{"formula": "MgMn4O8 (magnesium manganese oxide)", "sg": "P-1, no. 2", "xc": "r2SCAN+U", "band-gap shift per unit pressure [meV/GPa]": -2.5, "theoretical band gap volume deformation potential [eV]": 0.23, "theoretical slope of the minimum direct gap vs. ln(V/V_0) [eV]": 0.16, "fractional change in magnetic moment per fractional change in volume": 0.19, "modulus of hydrostatic compression [GPa]": 94.7}
{"formula": "Bi6GeTe10", "sg": "R-3m", "xc": "r2SCAN+rVV10", "band-gap shift per unit pressure [meV/GPa]": -133, "theoretical band gap volume deformation potential [eV]": 3.86, "theoretical slope of the minimum direct gap vs. ln(V/V_0) [eV]": 3.86, "modulus of hydrostatic compression [GPa]": 29.1}
{"formula": "BaLaAgS3 (barium lanthanum silver sulfide)", "sg": "C2/m, no. 12", "xc": "r2SCAN+rVV10", "band-gap shift per unit pressure [meV/GPa]": -50.6, "theoretical band gap volume deformation potential [eV]": 2.85, "theoretical slope of the minimum direct gap vs. ln(V/V_0) [eV]": 2.81, "modulus of hydrostatic compression [GPa]": 56.2}
{"formula": "blödite-type Na2Co(SO4)2·4H2O", "xc": "r2SCAN+U", "band-gap shift per unit pressure [meV/GPa]": -8.4, "theoretical band gap volume deformation potential [eV]": 0.32, "theoretical slope of the minimum direct gap vs. ln(V/V_0) [eV]": 0.30, "fractional change in magnetic moment per fractional change in volume": 0.00, "modulus of hydrostatic compression [GPa]": 38.5}